DFT results

Q: What does r2SCAN+rVV10 give for RbAl(NH2)4 [P4/n]?
A: The stiffness matrix element C16 is 4.9 GPa.

Task: estimate the HSE06 result for Al4BAs3Sb2 [Cm].
Answer: computed E_gap 1.25 eV

Q: What does r2SCAN give for a (111) slab of PuSn3 [Pm-3m] (PuSn3-terminated, with PuSn3 beneath)?
A: The surface energy per unit area is 0.63 J m-2.

Task: estimate the SevenNet-l3i5 (machine-learned potential) result for Au12Bi3Sb [Fmm2] (remark: doubtful: it relaxed to a cell whose proportions differ from the given one's by over 8%; without LO-TO splitting).
Answer: highest phonon wavenumber at q = 0 (without LO–TO splitting) 138 cm^-1

Q: What does r2SCAN+rVV10 give for CuCd2GaTe4 [I-42m]?
A: The energy separation between the two highest valence bands is 0.00 eV.

Task: estimate the HSE06 result for a chemically disordered alloy of Ca0.631Ba0.369O [Fm-3m].
Answer: computed fundamental gap including spin–orbit effects 4.11 eV

Task: estimate the EAM (force field) result for CoNiPt2 [Pmmm] (1 + 1 superlattice).
Answer: Hill-averaged shear modulus GH 60.90 GPa, Young's modulus E in the Hill approximation 167.5 GPa, νH 0.375, longitudinal sound velocity vl (polycrystalline) 4.294 km s⁻¹, aggregate shear-wave velocity VS 1.919 km s⁻¹ and θD from the mean sound velocity 275.9 K

Q: What does r2SCAN+rVV10 give for Ag3SnTe4 [I-42m]?
A: The elastic shear modulus is 9 GPa and the Young's modulus (Y) is 25 GPa.

Q: What does HSE06 + SOC give for BeSiP2 [I-42d]?
A: The 900 K thermoelectric power (TEP) without doping is -110 uV/K.

Q: What does r2SCAN give for CaPdF6 [P-31c]?
A: The 1D u_rms(Ca) at 0 K is 0.053 Å, the 1D u_rms(Pd) at 0 K is 0.037 Å and the 1D u_rms(F) at 0 K is 0.069 Å.

Task: estimate the HSE06 result for Li2PbF6 [P-31m].
Answer: computed min. direct gap 5.46 eV, computed fundamental gap including spin–orbit effects 5.39 eV and computed lowest direct bandgap including spin-orbit interaction 5.48 eV

Task: estimate the PBEsol result for Ca2Ir3As4 [P4mm] (+0.75% uniaxial strain along [001]).
Answer: energy relative to the unstrained structure 0.350 meV atom⁻¹ and σ (uniaxial, tension positive) 0.775 GPa

Q: What does r2SCAN+U give for Sr5Cr3O12F [P21]?
A: The spontaneous magnetization is 0.11 T.

Q: What does PET-OMat-S (machine-learned potential) give for ordered In0.75Ga0.25As0.5Sb0.5 [Pmm2] (+3% biaxial strain in the (001) plane, other dimensions held)?
A: The energy relative to the unstrained structure is 15.86 meV atom⁻¹ and the average in-plane stress (tensile positive) is 2.518 GPa.

Q: What does r2SCAN+rVV10 give for Cs4CeAc3Se8 [R-3m]?
A: The energy above the convex hull is 4 meV atom⁻¹, the atomization energy per atom is 4.62 eV per atom, the crystallographic density Dx is 5.51 g cm⁻³ and the ΔHf (incl. SOC) is -2.077 eV per atom.

Q: What does r2SCAN with HSE06 band edges give for a C49-TiSi2/Si(111) Schottky contact, with Pt segregated at the interface (remark: this method failed its lab check)?
A: The Schottky barrier Φn is 0.67 eV and the Schottky barrier Φp is 0.45 eV.